{"formula": "Mg2 Sb2 Yb1", "sg": "P-3m1", "xc": "r2SCAN+rVV10", "CIE L*": 64, "a* value": -1, "b* value": -10, "chroma C*": 10}
{"formula": "Au6 Cu5 Pd1", "sg": "Immm", "xc": "r²SCAN", "CIE L*": 83, "a* value": 0.00, "b* value": 10, "chroma C*": 10}
{"formula": "Ga1 Ir5 Sc2 Si2", "sg": "P4/mbm", "xc": "r²SCAN", "CIE L*": 77, "a* value": 1, "b* value": 7, "chroma C*": 8}
{"formula": "Y2Pd3AgSi4", "sg": "P-4m2", "xc": "r²SCAN", "CIE L*": 75, "a* value": 1, "b* value": 8, "chroma C*": 8}
{"formula": "Mg2 Mn1 Ni3", "sg": "P63/mmc", "xc": "r²SCAN", "CIE L*": 80, "a* value": 3, "b* value": 5, "chroma C*": 5}
{"formula": "Ag6 Al1 Mg1", "sg": "P-6m2", "xc": "r²SCAN", "CIE L*": 93, "a* value": -1, "b* value": 9, "chroma C*": 9}
{"formula": "Ca2 Cu1 Ge6", "sg": "Amm2", "xc": "r²SCAN", "CIE L*": 83, "a* value": 0.00, "b* value": 4, "chroma C*": 4}
{"formula": "As1 C2 Ta4 Zn1", "sg": "P-6m2", "xc": "r²SCAN", "CIE L*": 76, "a* value": 2, "b* value": 3, "chroma C*": 4}
{"formula": "Co1 Pt1 Sn4", "sg": "P4/mmm", "xc": "r²SCAN", "CIE L*": 80, "a* value": -1, "b* value": 3, "chroma C*": 3}
{"formula": "La1 Rh9 Y2", "sg": "R-3m", "xc": "r²SCAN", "CIE L*": 85, "a* value": 1, "b* value": 5, "chroma C*": 5}
{"formula": "Hf2 N4 Ta1 Zr1", "sg": "P2/m", "xc": "r²SCAN", "CIE L*": 95, "a* value": -1, "b* value": 5, "chroma C*": 5}
{"formula": "Al1 Au4 Ge1", "sg": "C2/c", "xc": "r²SCAN", "CIE L*": 88, "a* value": 0.00, "b* value": 3, "chroma C*": 3}
{"formula": "Nb3InB2", "sg": "P63/mmc", "xc": "r²SCAN", "CIE L*": 74, "a* value": 1, "b* value": -2, "chroma C*": 2}
{"formula": "Al1 B4 Lu1", "sg": "Pbam", "xc": "r²SCAN", "CIE L*": 74, "a* value": 2, "b* value": 3, "chroma C*": 4}
{"formula": "BaMgAg2Au", "sg": "Imm2", "xc": "r²SCAN", "CIE L*": 86, "a* value": -3, "b* value": 6, "chroma C*": 7}
{"formula": "Ba2GaSb2", "sg": "Ibam", "xc": "r2SCAN+rVV10", "CIE L*": 67, "a* value": -1, "b* value": -1, "chroma C*": 2}